{"compound": "BaHgTeSe", "space_group": "Cmc21", "method": "r2SCAN with independent particles and vdW-DF-cx's gap, where absorption reaches 1 per μm", "remark": "by direct transitions alone, 0.05 eV above the indirect gap", "absorption onset (α = 1 μm⁻¹) [eV]": 0.82}
{"compound": "AgAuBr6Cs2", "space_group": "I4/mmm", "method": "r2SCAN+rVV10", "VB1–VB2 splitting at the VBM [eV]": 0.93, "smallest splitting between the lowest and next conduction bands near the conduction band minimum [eV]": 2.81, "minimum energy spacing between the highest and second-highest valence bands near the band edge [eV]": 0.76, "maximum DOS mass m_d* of the two carrier types [m_e]": 2.13}
{"compound": "BHO2", "space_group": "P1", "method": "HSE06", "calculated E_gap [eV]": 8.49}
{"compound": "I2N2TiZr", "space_group": "Pmmn", "system": "NM calculation", "method": "r2SCAN+rVV10", "calculated E_gap [eV]": 0.13}
{"compound": "CsHMoO4", "space_group": "P2_1/c", "method": "DD-r2SCANH with spin-orbit coupling", "excess of the smallest direct bandgap over the fundamental bandgap at the DD-r2SCANH level [eV]": 0.00}
{"compound": "wurtzite SZn", "space_group": "P6_3mc", "system": "+1.6% biaxial (0001) strain at constant perpendicular cell length", "method": "PBE", "energy relative to the unstrained structure [meV/atom]": 4.961, "mean in-plane normal stress in the tension-positive convention [GPa]": 2.479}
{"compound": "CInTi2 MAX phase", "method": "PBEsol", "e-ph resistivity at 300 K (I ∥ ab) [μΩ-cm]": 8.609, "ρ_ph(300 K) along c [μΩ-cm]": 40.06, "electron-phonon mass enhancement parameter λ": 0.128, "electron mean free path λ (300 K) [nm]": 18.63, "experiment": "resistivity 20 μΩ cm (300 K)"}
{"compound": "K2Pd3S4", "space_group": "Fddd", "method": "r2SCAN", "V/N [Å3/atom]": 23.5}